Simulation summary

Sr3Ga2O6 [I4/mmm], neutral V_O, site 8g at 0 0.5 0.08, O-rich / DFT-r2SCAN / E_f (unrelaxed) 4.86 eV / change in total magnetization 0.0 Bohr magnetons
TiTaAu4 [P4/mmm] / DFT-r2SCAN / formation enthalpy -0.2 eV per atom
MgNiP [I4/mmm] / PET-OMat-S (machine-learned potential) / lowest zone-center optical phonon frequency (negative if imaginary) 150.0 cm⁻¹
AgGaTeSe [Cc] / DFT-HSE06 / computed band gap 1.2 eV
Ga2Al2P3Sb [Cmm2] / DFT-r2SCAN / formation enthalpy -0.5 eV per atom
Mg4ZnCdAs4 [Cm] / PET-OMat-S (machine-learned potential) / formation enthalpy -0.4 eV per atom
Sr4Pt [P2/m], on the lattice of Ba4Pt / DFT-HSE06 / DOS near E_F (about ±0.2 eV) 0.662 states/eV per atom
La2FeIr4P3 [P-4m2] / DFT-r2SCAN / elastic modulus c11 286 GPa / elastic modulus c12 137 GPa / elastic modulus c13 130 GPa / elastic modulus c33 307 GPa / elastic modulus c44 100 GPa / elastic modulus c66 98.6 GPa